Compound, Space group, Method, Result
orthorhombic Sr2Cd2In6O12Te, Fmm2, SevenNet-0 (machine-learned potential), unit cell volume (92 atoms) 2060 Å³
β-Al2TiO5, Cmcm, r2SCAN+rVV10, unit cell volume 322.9 Å³; number of atoms in the cell 32
tetragonal Mn3O4, I41/amd, PBE+U, unit cell volume (28 atoms) 331.8 Å³
monoclinic AlB5N3P3, C2, PBE+D3(BJ), unit cell volume 347.7 Å³; number of formula units Z 2
tetragonal Zr2CoZn, P4/mmm, r2SCAN, unit cell volume 69.92 Å³; number of formula units Z 1
Nd7Pt3, P63mc, r2SCAN, unit cell volume (Z = 2) 579.6 Å³
Pt3Ag, P4/mmm, LDA, unit cell volume (Z = 1) 60.06 Å³
monoclinic CoPt3, C2/m, MEAM (force field), unit cell volume 114.8 Å³; number of formula units Z 2
Pt(CN)2, Amm2, r2SCAN, unit cell volume (Z = 2) 180.0 Å³
orthorhombic Li2RuO3, Immm, r2SCAN, unit cell volume (12 atoms) 104.1 Å³; volume per atom 8.671 Å³
Hf2Zr2NbN5, R-3m, vdW-DF2, unit cell volume (hexagonal axes) 374.4 Å³; number of formula units Z 3
rock-salt ScN, Fm-3m, r2SCAN+rVV10, unit cell volume 91.24 Å³; number of atoms in the cell 8
orthorhombic Zr4AuCu, Cmmm, MACE-MPA-0 (machine-learned potential), unit cell volume (Z = 2) 245.3 Å³
monoclinic Ba4Zn3CdO4S4, Cm, PBEsol, unit cell volume 690.1 Å³; number of formula units Z 2; volume per atom 21.57 Å³
Ba3PBi, P63/mmc, PBE, unit cell volume 426.8 Å³; number of formula units Z 2
orthorhombic AgInSn, Amm2, r2SCAN+SOC, unit cell volume (6 atoms) 138.2 Å³; volume per atom 23.03 Å³
orthorhombic Gd3Ag4Cd2, Amm2, r2SCAN, unit cell volume 414.7 Å³; number of atoms in the cell 18; volume per atom 23.04 Å³
LaNiCu2, R-3m, PBEsol, "unit cell volume (hexagonal axes, 12 atoms) 210.8 Å³"
tetragonal NbIr2, I4/mmm, MACE-MPA-0 (machine-learned potential), unit cell volume (6 atoms) 97.12 Å³
hexagonal Y2Co3Si, P63/mmc, r2SCAN, unit cell volume 191.8 Å³; number of formula units Z 2
TaTi2B6, R-3m, PET-OMAD-S (machine-learned potential), "unit cell volume (hexagonal axes, 27 atoms) 231.6 Å³"
rhombohedral Al5PAs4, R3m, r2SCAN, unit cell volume (hexagonal axes) 671.0 Å³; number of atoms in the cell 30
monoclinic SrSeO3, P21/m, PBE, unit cell volume (10 atoms) 160.6 Å³
monoclinic Cu3AuPd6, C2, PBEsol, unit cell volume 278.9 Å³; number of formula units Z 2; volume per atom 13.95 Å³
trigonal Li3LuAt6, P312, r2SCAN+rVV10, unit cell volume (Z = 1) 347.1 Å³; volume per atom 34.71 Å³
monoclinic Mn5O8(OH)2, Cm, PBE+U, unit cell volume 319.3 Å³; number of atoms in the cell 34; volume per atom 9.390 Å³
tetragonal PbSnSeTe, P4/mmm, r2SCAN, unit cell volume (Z = 1) 124.5 Å³
orthorhombic GaAlN2, Pmn21, HSE06, unit cell volume 86.96 Å³; number of formula units Z 2; volume per atom 10.87 Å³
orthorhombic MoW2Re, Ama2, PBEsol, unit cell volume (Z = 4) 248.0 Å³
rhombohedral Zr3TiS8, R-3m, r2SCAN, unit cell volume (hexagonal axes) 822.7 Å³; number of formula units Z 3; volume per atom 22.85 Å³
tetragonal Fe2CoNi, I4/mmm, EAM (force field), unit cell volume 90.94 Å³; number of formula units Z 2
orthorhombic NiCu3, Cmmm, TM, unit cell volume 88.05 Å³; number of atoms in the cell 8